Computed values

Within r2SCAN with HSE06 band edges, interstitial O in Ruddlesden–Popper Sr3Ti2O7 (I4/mmm) is found to have a transition level above valence band (+1/0) of 0.83 eV, a transition level below conduction band (+1/0) of 2.61 eV, a transition level above valence band (0/-2) of 2.33 eV and a transition level below conduction band (0/-2) of 1.11 eV. The H interstitial (H_i) in TiGeO4 (P2_1/c) was studied in r2SCAN with HSE06 band edges (remark: further charges may be stable), where its transition level above valence band (+1/0) equals 3.03 eV and its transition level below conduction band (+1/0) equals 0.19 eV. The Sn vacancy (V_Sn) in ZnSnAsP (I2_12_12_1) was studied in r2SCAN with HSE06 band edges, where its transition level above valence band (+2/0) equals 0.05 eV and its transition level below conduction band (+2/0) equals 1.09 eV. The Al vacancy (V_Al) in GaAl3N4 (P-43m) was studied in HSE06, where its transition level above valence band (-2/-3) equals 3.19 eV and its transition level below conduction band (-2/-3) equals 1.44 eV. La-site Yb (Yb_La) in α-La2WO6 (Wyck. 2a, frac. coords. 0 0.04 0) was studied in r2SCAN with HSE06 band edges, where its transition level above valence band (+1/0) equals 0.87 eV, its transition level below conduction band (+1/0) equals 3.47 eV, its transition level above valence band (0/-1) equals 3.36 eV and its transition level below conduction band (0/-1) equals 0.98 eV. Within r2SCAN with HSE06 band edges, interstitial Te in BeTe (F-43m) is found to have a transition level above valence band (+2/+1) of 0.23 eV, a transition level below conduction band (+2/+1) of 2.47 eV, a transition level above valence band (+1/0) of 0.43 eV and a transition level below conduction band (+1/0) of 2.26 eV. In on Cd's site in Hg3CdS4 (Pmn21) was studied in r2SCAN+rVV10 with HSE06 band edges, where its transition level above valence band (+1/0) equals 0.89 eV and its transition level below conduction band (+1/0) equals 0.00 eV. S-site F (F_S) in CuHg2InS4 (Pmn2_1) (Wyck. 2a, frac. coords. 0 0.16 0.65) was studied in HSE06, where its transition level above valence band (+1/0) equals 0.72 eV and its transition level below conduction band (+1/0) equals 0.00 eV.